LiTlGa2Cl8 (R-3) by r²SCAN+rVV10 shifted to the HSE06 gap -> ordinary index no at 589 nm (E ⊥ c) 1.84, index of refraction along c at a wavelength of 589 nm 1.83
ordered Na1.5Li1.5VF6 (R-3c, #167) by r²SCAN+U -> energy separation to the next valence band of the same spin 0.00 eV
BiCrNbO6 (Cmm2, #35), at 600 K by r²SCAN+U -> frequency ω at which the normalized cumulative κL reaches 50% 74 cm⁻¹, frequency ω at which the normalized cumulative κL reaches 90% 314 cm⁻¹
MgS (F-43m, #216) by HSE06 -> highest Γ-point phonon frequency of the simulation cell 344.2 cm⁻¹
SrZr4N6 (Cmcm, #63) by r2SCAN -> root-mean-square displacement of nitrogen atoms along a at 298 K 0.067 Å, RMS atomic displacement (N, b axis, 298 K) 0.068 Å, u_rms of N along c at 298 K 0.069 Å
NaBaHgAs (F-43m, #216) by HSE06 -> cell length a 7.775 Å, ρ 6.160 g/cm³, average nearest-neighbour interatomic distance 3.367 Å
MgZrAgSn (Pmmm, #47) by r2SCAN -> worst-axis ρ0λ 31.8 ×10⁻¹⁶ Ω m²
PtAu6Zn10 (P-31m, #162) by r2SCAN -> Im ε_inter at ħω = 3 eV 9.2, Im ε_inter at ħω = 5 eV 4.3
Os6BSi2 (P-62m, #189) by HSE06 -> heat of formation 0.03 eV atom⁻¹
Rb2Th(SH)2S2 (C2/m, #12) by r²SCAN+rVV10 -> effective mass of electrons 0.99 m_0
a-InGaSnOx (In:Ga:Sn = 77:17:6) by r²SCAN+rVV10 (remark: a learned potential made the glass) -> mean Born effective charge of gallium 3.01 e, mean Born effective charge of indium 3.28 e, mean Born effective charge of oxygen -2.14 e, mean Born effective charge of tin 4.00 e
CuScTe2 (R3m) by r²SCAN+rVV10 -> per-axis rms displacement of Cu atoms from equilibrium at 0 K 0.050 Å, per-axis rms displacement of Sc atoms from equilibrium at 0 K 0.050 Å, per-axis rms displacement of Te atoms from equilibrium at 0 K 0.039 Å